Calculations on ScSi (scandium monosilicide) [Pnma] with MACE-MPA-0 (machine-learned potential) yield a unit cell volume of 144.2 Å³ and a number of formula units Z of 4.
Calculations on SbNiO3 [R3c] with MACE-MPA-0 (machine-learned potential) (remark: not the ground state) yield a unit cell volume (hexagonal axes) of 363.7 Å³ and a number of formula units Z of 6.